## Nb$_4$Ru$_3$Mo$_2$ [P$\bar{3}$m1, #164]
PBEsol+DMFT results
linear specific heat coefficient γ: 30.447 mJ/(mol K²)

## MgNiP(100) surface [P4/nmm, #129], 11.3 Å thin film
PBEsol+DMFT results
linear specific heat coefficient γ: 5.547 mJ/(mol K²)

## Fe4AlSi3 [P4/mmm]
PBEsol+DMFT results
linear specific heat coefficient γ: 8.896 mJ/(mol K²)

## RhIr$_4$Al$_5$ [P4/mmm, #123]
PBEsol+DMFT results
linear specific heat coefficient γ: 4.06 mJ/(mol K²)

## ZrNb$_2$N [P4/nmm, #129]
PBEsol+DMFT results
linear specific heat coefficient γ: 5.700 mJ/(mol K²)

## MnAlB [Cmmm, #65]
PBEsol+DMFT results
linear specific heat coefficient γ: 6.162 mJ/(mol K²)

## CoCr$_2$Se$_4$(001) surface [C2/m, #12], 5.4 Å thin film
PBEsol+DMFT results
linear specific heat coefficient γ: 34.762 mJ/(mol K²)

## YScRhPt [P4mm], (110) surface, 4.7 Å film
PBEsol+DMFT results
linear specific heat coefficient γ: 6.440 mJ/(mol K²)

## Cr$_2$Fe [Fmmm, #69]
PBEsol+DMFT results
linear specific heat coefficient γ: 45.87 mJ/(mol K²)

## CrNi [P4/mmm, #123]
PBEsol+DMFT results
linear specific heat coefficient γ: 8.190 mJ/(mol K²)

## ScTi$_3$ [Cmcm, #63]
PBEsol+DMFT results
linear specific heat coefficient γ: 8.996 mJ/(mol K²)

## Rh$_3$Pt [I4/mmm, #139]
PBEsol+DMFT results
linear specific heat coefficient γ: 15.560 mJ/(mol K²)